double perovskite Ba2YTaO6 (Fm-3m, #225) | PBEsol | volume of the unit cell: 595.7 Å³ | number of formula units Z: 4
Fe2Ni (Cmme, #67) | PBEsol | unit cell volume: 129.4 Å³ | number of atoms in the cell: 12 | volume per atom: 10.78 Å³
Zr2CN (Pnnm, #58) | HSE06 | unit-cell volume (Z = 2): 99.16 Å³
Gd4Ni13C4 (Cmmm, #65) | PBE+U | unit cell volume: 551.0 Å³ | number of atoms in the cell: 42